Within PET-OMat-S (machine-learned potential), Hf4ZrAg5 in P4/mmm is found to have a bulk elastic modulus of 105 GPa.
Sr3In2Sn4 in #12 was studied in r2SCAN, where its bulk elastic modulus equals 38 GPa.
Sr12BiV7O32 in P1 was studied in r2SCAN, where its bulk elastic modulus equals 87 GPa.
Within r2SCAN+U, Ba2SrCr2O8 in #1 is found to have a bulk elastic modulus of 80 GPa.
Y3CO2 in #71 was studied in r2SCAN, where its bulk elastic modulus equals 148 GPa.
Within PBEsol, NbNi5 in P-62m is found to have a bulk elastic modulus of 233 GPa.
Within PBEsol, Ca5Mg in #123 is found to have a bulk elastic modulus of 20 GPa.
Within r2SCAN, rock-salt TbSe is found to have a bulk elastic modulus of 88 GPa.
scheelite LiGdF4 was studied in HSEsol, where its bulk elastic modulus equals 85 GPa. As measured, it has a bulk modulus of 76 GPa (Birch-Murnaghan fit).
MoGeSi in #153 was studied in r2SCAN, where its bulk elastic modulus equals 198 GPa.
Within PET-MAD-S 1.6 (machine-learned potential), In3Al3As2Sb4 in #156 is found to have a bulk elastic modulus of 51 GPa.
Sr3YRhO6 in #167 was studied in r2SCAN, where its bulk elastic modulus equals 118 GPa.
Ge3Te4 in #62 was studied in r2SCAN, where its bulk elastic modulus equals 24 GPa.
Within r2SCAN+rVV10, ordered In0.25Al0.75As in #215 is found to have a bulk elastic modulus of 73 GPa.
scheelite-type PbMoO4 was studied in r2SCAN+D3 (remark: D3 may have made this false), where its bulk elastic modulus equals 77 GPa. Experiment gives it a bulk modulus of 70.71 GPa (298 K, adiabatic, Hill average from single-crystal elastic constants, ultrasonic pulse).
Within revPBE+D3, YAG (Y3Al5O12) in #230 is found to have a bulk elastic modulus of 175 GPa. In experiments on it, the bulk modulus is 187 GPa (garnet, single crystal, from measured elastic constants, Brillouin scattering).
Within r2SCAN, TiNbAuAl in Pmmm is found to have a bulk elastic modulus of 153 GPa.
tetragonal BaNi2As2 in #139 was studied in r2SCAN, where its bulk elastic modulus equals 70 GPa.
NaHoGe2Te4 in P21/m was studied in r2SCAN+rVV10, where its bulk elastic modulus equals 34 GPa.
Zr2NbAl in #63 was studied in r2SCAN, where its bulk elastic modulus equals 118 GPa.
Within r2SCAN, LaMg2Cu2 in #12 is found to have a bulk elastic modulus of 56 GPa.
Ag2CdZn3Ga2S8 in P1 was studied in r2SCAN, where its bulk elastic modulus equals 70 GPa.
Within PBEsol, BeZn3S4 in #121 is found to have a bulk elastic modulus of 84 GPa.
MgZn7Se8 in F-43m was studied in r2SCAN, where its bulk elastic modulus equals 63 GPa.